First-principles data

compound	space group	system	theory	remark	result
Al2Sr2O5	Ima2, no. 46	antimony dopant on an aluminum site	r2SCAN, against HSE06's band edges	-	defect's donor level, below the conduction-band bottom 2.23 eV; defect's acceptor level, above the valence-band top 3.86 eV; defect's deepest level, from the nearer band edge 2.23 eV
FeSi-type RuSi	P213	interstitial Co	r2SCAN, against HSE06's band edges	-	defect's donor level, below the conduction-band bottom 0.30 eV; defect's acceptor level, above the valence-band top 0.57 eV; defect's deepest level, from the nearer band edge 0.30 eV
Hf3Sr2O8	C2/m, no. 12	copper in an interstitial position	r2SCAN, against HSE06's band edges	-	defect's donor level, below the conduction-band bottom 1.08 eV; defect's deepest level, from the nearer band edge 1.87 eV; defect's acceptor level, above the valence-band top 4.87 eV
BeHg4Se5	I-4, no. 82	cadmium in an interstitial position	a hydrogen-like model (on r2SCAN+rVV10's band mass)	a hydrogen-like estimate	defect's donor level, below the conduction-band bottom 0.00 eV; defect's deepest level, from the nearer band edge 0.01 eV
Ga5La3O12	Ia-3d, no. 230	phosphorus in an interstitial position	r2SCAN, against HSE06's band edges	-	defect's donor level, below the conduction-band bottom 0.94 eV; defect's acceptor level, above the valence-band top 3.83 eV; defect's deepest level, from the nearer band edge 2.34 eV
monoclinic fergusonite NbLuO4	-	magnesium in an interstitial position	r2SCAN, against HSE06's band edges	-	defect's donor level, below the conduction-band bottom 0.82 eV; defect's deepest level, from the nearer band edge 1.21 eV
M'-YTaO4	P2/c	Ru on Ta's site	r2SCAN, against HSE06's band edges	-	defect's donor level, below the conduction-band bottom 3.90 eV; defect's acceptor level, above the valence-band top 3.22 eV; defect's deepest level, from the nearer band edge 2.45 eV; peak of the defect's emission 2.46 eV; defect's classical barrier to capture 1.98 eV
SiC2N4	Pn-3m, no. 224	hydrogen in an interstitial position	r2SCAN, against HSE06's band edges	-	defect's donor level, below the conduction-band bottom 3.04 eV; defect's deepest level, from the nearer band edge 2.63 eV; defect's acceptor level, above the valence-band top 2.63 eV; formation energy of interstitial H⁺ at the valence-band top -0.63 eV
ordered Ge0.5Si0.5O2	P3_121, no. 152	silver in an interstitial position	r2SCAN, against HSE06's band edges	-	defect's donor level, below the conduction-band bottom 1.94 eV; defect's acceptor level, above the valence-band top 4.56 eV; defect's deepest level, from the nearer band edge 1.94 eV
cinnabar (HgS)	-	aluminum in an interstitial position	r2SCAN+rVV10, against HSE06's band edges	-	defect's donor level, below the conduction-band bottom 0.45 eV; defect's acceptor level, above the valence-band top 1.76 eV; defect's deepest level, from the nearer band edge 0.87 eV
wurtzite InP	P63mc	interstitial I	r2SCAN+rVV10, against HSE06's band edges	-	defect's donor level, below the conduction-band bottom 0.18 eV; defect's deepest level, from the nearer band edge 0.18 eV
wolframite-type MgMoO4	P2/c	interstitial Na	r2SCAN, against HSE06's band edges	-	defect's donor level, below the conduction-band bottom 0.91 eV; defect's deepest level, from the nearer band edge 0.91 eV
AlIn2N3	Cmc2_1, no. 36	cobalt dopant on an indium site	r2SCAN, against HSE06's band edges	-	defect's donor level, below the conduction-band bottom 1.18 eV; defect's acceptor level, above the valence-band top 1.83 eV; defect's deepest level, from the nearer band edge 0.88 eV
AlZn2CuSe4	I-42m, no. 121	carbon in an interstitial position	r2SCAN, against HSE06's band edges	-	defect's donor level, below the conduction-band bottom 1.30 eV; defect's acceptor level, above the valence-band top 1.62 eV; defect's deepest level, from the nearer band edge 0.94 eV
PbTe	Cmcm, no. 63	hydrogen in an interstitial position	r2SCAN+rVV10, against HSE06's band edges	-	defect's donor level, below the conduction-band bottom 0.24 eV; defect's acceptor level, above the valence-band top 0.79 eV; defect's deepest level, from the nearer band edge 0.24 eV; formation energy of interstitial H⁺ at the valence-band top 0.99 eV
HgCu2GeTeS3	Cm, no. 8	cobalt dopant on a copper site	r2SCAN, against HSE06's band edges	-	defect's donor level, below the conduction-band bottom 0.17 eV; defect's deepest level, from the nearer band edge 0.17 eV; peak of the defect's emission 0.50 eV; defect's classical barrier to capture 0.34 eV
SnRhBr5	P2_1, no. 4	indium dopant on a tin site	r2SCAN+rVV10, against HSE06's band edges	relaxed again to a volume 8% smaller than its try's	defect's donor level, below the conduction-band bottom 1.33 eV; defect's acceptor level, above the valence-band top 1.38 eV; defect's deepest level, from the nearer band edge 1.33 eV; peak energy of the acceptor's emission 1.38 eV; defect's classical barrier to capture 3.70 eV
Cu3Ag3P2S8	P1, no. 1	magnesium in an interstitial position	r2SCAN, against HSE06's band edges	-	defect's donor level, below the conduction-band bottom 1.12 eV; defect's deepest level, from the nearer band edge 1.16 eV
AlCd2AgTe4	I-42m, no. 121	carbon in an interstitial position	r2SCAN+rVV10, against HSE06's band edges	-	defect's donor level, below the conduction-band bottom 1.32 eV; defect's acceptor level, above the valence-band top 1.18 eV; defect's deepest level, from the nearer band edge 0.64 eV